When RbInVBr6 [P-31c] is calculated with r2SCAN+U+rVV10, the magnetic moment per atom is 0.00 μ_B/atom.
We ran r²SCAN on tetragonal cadmium diarsenide (CdAs2) [I4_122] and found that its calculated band gap is 0.63 eV. When CdAs2 (I4122) is measured, the band gap is 1.0 eV (approximate value, crystalline).
We ran r²SCAN on cubic CaPtSi [P2_13] and found that its phonon energy at 50% accumulation of the 77 K electrical resistivity is 8.4 meV.
When tetragonal MnNi2Al5 [I4/mmm] is calculated with r²SCAN, the principal component of the electric field gradient at the manganese site is -0.95 ×10²¹ V/m², the Mn-site field-gradient asymmetry parameter is 0.00, the abs(C_Q) for Mn is 7.62 MHz, the maximum manganese nuclear quadrupole resonance (NQR) frequency is 2.29 MHz, the principal component of the electric field gradient at the nickel site is 0.36 ×10²¹ V/m² and the Ni-site field-gradient asymmetry parameter is 0.00.
When monoclinic Ca2ZnRhO6 [C2/m] is calculated with r²SCAN, the formation energy from the elements is -1.88 eV/atom.
We ran r²SCAN on rhombohedral Ag6RhF8 [R-3m] and found that its wavelength of the dip in R(λ) is 400 nm and its reflectance at the local minimum of the reflection spectrum is 11 %.
When hole transport in monoclinic Ba3Si2P4 [C2/c] is calculated with r2SCAN + SOC (remark: The undoped crystal's own electrons and holes change the coefficient by 10 μV/K or more up to 10¹⁹ per cm³ at 900 K, and the second set's often at heavier doping and lower temperature too. Those values, of which some even have their sign reversed, hang on the gap, and on giving electrons and holes the same relaxation time. r2SCAN usually makes a gap too narrow. HSE06 gives these bands a gap of 1.24 eV), the Seebeck coefficient (1e+18 cm⁻³ doping, 900 K) is -45 μV/K, the Seebeck coefficient (1e+19 cm⁻³ doping, 900 K) is 488 μV/K, the Seebeck coefficient (1e+20 cm⁻³ doping, 900 K) is 319 μV/K and the Seebeck coefficient (1e+21 cm⁻³ doping, 900 K) is 130 μV/K.
We ran r²SCAN on hexagonal Rh2SnBi [P-6m2] and found that its elastic stiffness constant C11 is 182 GPa, its elastic stiffness constant C12 is 124 GPa, its elastic stiffness constant C13 is 98.6 GPa, its elastic stiffness constant C33 is 240 GPa and its elastic stiffness constant C44 is 84.1 GPa.
When the (10-10) surface of Mg2Sc3Pd4 [P-3m1] (7.9 Å film) is calculated with PBEsol, the N(E) within ~0.2 eV of E_F is 0.825 states/eV per atom.
When glassy Ge0.38Se0.36Sb0.26 is calculated with r2SCAN+rVV10 (remark: a learned potential made the glass), the harmonic specific heat at 100 K is 0.205 J/(g K), the harmonic specific heat at 150 K is 0.241 J/(g K), the harmonic specific heat at 200 K is 0.258 J/(g K), the harmonic specific heat at 250 K is 0.267 J/(g K), the harmonic specific heat at 300 K is 0.272 J/(g K) and the harmonic specific heat at 400 K is 0.277 J/(g K).
We ran r²SCAN on monoclinic La11Y5O24 [C2] and found that its shear modulus μ is 46.9 GPa, its modulus of elasticity in tension is 125 GPa, its Poisson coefficient is 0.33, its crystallographic density D_x is 5.66 g/cm^3, its B is 124 GPa and its Ranganathan–Ostoja-Starzewski anisotropy index is 0.10.
We ran r2SCAN+U+rVV10 on CuO [C2/c] and found that its decomposition energy (negative if stable) is 38 meV per atom.
When cubic perovskite cesium calcium bromide [Pm-3m] is calculated with r2SCAN+rVV10 and r2SCAN, the position of the strongest infrared absorption band is 219 1/cm, the maximum IR mode intensity is 535 km/mol, the total IR intensity is 669 km/mol and the maximum polar-mode LO frequency ω_LO is 258 1/cm.
When the (010) surface of Si5CGe4 [Cm] (7.5 Å film) is calculated with PBEsol, the mean distance to the closest neighbouring atom is 2.174 Å, the slab thickness d between the centres of the outermost atoms is 6.776 Å and the minimum interatomic distance is 1.822 Å.
When AuSn3As [C2/m] is calculated with r2SCAN+rVV10, the volume per atom is 27.7 A^3/atom.
We ran HSE06 on the complex formed by nitrogen incorporated on the oxygen sublattice and gallium incorporated on the magnesium sublattice in magnesium oxide (MgO) (remark: shallow levels aren't counted) and found that its lower limit of the stable charge-state range is -2 e.
When orthorhombic NbSn [Cmcm] is calculated with HSE06, the N(E) within ~0.4 eV of E_F is 0.419 states/eV per atom.
We ran r²SCAN on SbP3O9 [C2221] (remark: elastically unstable) and found that its crystallographic density D_x is 3.45 g/cm^3.
When cubic ScHfOs2 [Fm-3m] is calculated with r²SCAN, the magnetic moment per atom is 0.00 μ_B/atom.
When free carriers (electrons) in stillwellite-type LaSiBO5 [P3_1] is calculated with r2SCAN + SOC (remark: The electrons are so heavy that they may hop rather than move in bands, which the calculation assumes), the Seebeck coefficient (1e+18 cm⁻³ doping, 300 K) is -856 μV/K, the Seebeck coefficient (1e+19 cm⁻³ doping, 300 K) is -657 μV/K, the Seebeck coefficient (1e+20 cm⁻³ doping, 300 K) is -459 μV/K and the Seebeck coefficient (1e+21 cm⁻³ doping, 300 K) is -261 μV/K.
When Ni3S2 [R32] is calculated with PET-OMat (a learned potential that was trained on PBE), at its own relaxed structure and not DFT's, the formation energy from the elements is -0.35 eV/atom. In the lab, it shows a formation enthalpy of -47.5 kcal/mol, or -0.412 eV/atom (298 K, H2-H2S equilibrium).
When hole transport in orthorhombic CuPtRhS4 [Imma] is calculated with r2SCAN + SOC (remark: The undoped crystal's own electrons and holes change the coefficient by 10 μV/K or more up to 10¹⁹ per cm³ at 600 K and up to 10²⁰ at 900 K, and the second set's often at heavier doping and lower temperature too. Those values, of which some even have their sign reversed, hang on the gap, and on giving electrons and holes the same relaxation time. r2SCAN usually makes a gap too narrow. HSE06 gives these bands a gap of 1.32 eV), the Seebeck coefficient (1e+18 cm⁻³ doping, 900 K) is -309 μV/K, the Seebeck coefficient (1e+19 cm⁻³ doping, 900 K) is -192 μV/K, the Seebeck coefficient (1e+20 cm⁻³ doping, 900 K) is 380 μV/K and the Seebeck coefficient (1e+21 cm⁻³ doping, 900 K) is 257 μV/K.
We ran r2SCAN+rVV10 on Fm-3m Mg2Ge(110) on I-42d CuInSe2(101) and found that its ideal work of separation (W_sep) is 1.14 J m-2, its minimum interfacial distance is 2.60 Å and its interfacial dipole energy is -0.855 eV.
We ran r2SCAN+U on tetragonal K4Na2Co2O5 [P4_2/mnm] and found that its largest atomic magnetic moment is 2.33 Bohr magnetons, its μ_0M_s is 0.00 T and its magnetic energy difference ΔE = E_other − E_FM (lowest-energy other order) is -72 meV per magnetic atom.
When the (100) surface plane of orthorhombic CdSiN2 [Pna2_1] is calculated with r²SCAN, the surface IP is 5.21 eV.
We ran r2SCAN+rVV10 on monoclinic NiB12H12 [C2/c] and found that its formation energy from the elements is -0.13 eV/atom.
We ran r²SCAN on monoclinic Ir2SbAsSe2 [P2_1] ([001] axis strained uniaxially by -0.75%) and found that its longest Sb bond length in the first coordination shell is 2.581 Å and its average lateral strain is 0.139 %.
We ran r2SCAN and r2SCAN+rVV10 on monoclinic Mg3Te2Se [Cc] and found that its maximum polar-mode LO frequency ω_LO is 311 1/cm.
When orthorhombic potassium pentafluoroantimonate(III) (K2SbF5) [Cmcm] is calculated with r²SCAN, the occupation n_2p per F atom is 5.7 and the F 2p-band center vs. VBM (occupied states) is -3.24 eV.
When tetragonal Na2HgF5 [P4/mmm] is calculated with PBEsol, the lowest ω_opt(Γ) (< 0 if imaginary) is -140.4 1/cm.
We ran r²SCAN on tetragonal TiTaGe2Sb2 [P4mm] and found that its formation energy from the elements is -0.34 eV/atom.
We ran r2SCAN+rVV10 on a film of Al(111) on ZrO2(001) (baddeleyite structure) (remark: this method failed its lab check) and found that its separation work is 1.21 J m-2, its W_adh (upper limit 2 × metal surface energy) is 1.21 J m-2 and its contact angle θ is 80 deg.